CrNiRuGa in F-43m, No. 216 was studied in r2SCAN, where its Im ε_inter at ħω = 3 eV equals 17 and its Im ε_inter at ħω = 5 eV equals 9.2.